- BiRuSe in P21/c, holes: HSE06 with spin–orbit coupling Seebeck coefficient at 300 K and a carrier concentration of 1e+18 cm⁻³ 491 μV K⁻¹, Seebeck coefficient at 300 K and a carrier concentration of 1e+19 cm⁻³ 304 μV K⁻¹, Seebeck coefficient at 300 K and a carrier concentration of 1e+20 cm⁻³ 157 μV K⁻¹, Seebeck coefficient at 300 K and a carrier concentration of 1e+21 cm⁻³ 56 μV K⁻¹